Computed values

crystal; symmetry; system; method; remark; result
rhombohedral Al₆Si₅; R3̄c, rhombohedral; under uniaxial strain of +1% in the [0001] direction; TPSS; -; "m_h* (harmonic average over directions) 0.364 m_0; strain energy 0.891 meV atom⁻¹; σ_uniaxial (tensile > 0) 1.506 GPa"
rhombohedral B₂Ga₂P₃Sb; R3m, rhombohedral; -; PBEsol; -; m_h* (harmonic average over directions) 0.236 m_0
orthorhombic CaCu₂SiTe₄; Fmm2, orthorhombic; -; PBEsol; doubtful; m_h* (harmonic average over directions) 0.475 m_0
PbHg2SSe2; Cmc21; -; mBEEF; doubtful; m_h* (harmonic average over directions) 0.944 m_0
orthorhombic InMgS₄Sc; Imma, orthorhombic; -; r2SCAN; -; m_h* (harmonic average over directions) 0.485 m_0
3C-AlN; -; sheared by +3% between the [110] and [001] axes; r2SCAN; -; "m_h* (harmonic average over directions) 0.719 m_0; strain energy 5.742 meV atom⁻¹; shearing stress 5.957 GPa"
monoclinic Ba₂Bi₃Na₈Sb; Pm, monoclinic; -; r2SCAN; -; m_h* (harmonic average over directions) 0.249 m_0
monoclinic Cl₂O₂Pb₂Zn; C2/m, monoclinic; -; HLE17; -; m_h* (harmonic average over directions) 1.783 m_0
orthorhombic InS₃Y; Pnma, orthorhombic; -; r2SCAN; doubtful; m_h* (harmonic average over directions) 0.656 m_0
orthorhombic ordered Sn₀.₅Ge₀.₅S; Pmc2₁, orthorhombic; superlattice with 1/1 periodicity; r2SCAN+rVV10; -; m_h* (harmonic average over directions) 0.562 m_0
orthorhombic H₈MgSrZn₂; Cmmm, orthorhombic; -; r2SCAN; -; "m_h* (harmonic average over directions) 0.529 m_0; maximum zone-centre vibrational frequency of the computational cell 1684 cm-1"
rhombohedral H₄TeY₂; R3̄m, rhombohedral; -; optB86b-vdW+SOC; doubtful; m_h* (harmonic average over directions) 0.133 m_0